Calculations on the 193Ir Mössbauer spectrum of La$_{12}$Ir$_6$Sn [Im-3, #204] with r2SCAN yield an Ir isomer shift relative to Ir metal of 2.65 mm/s.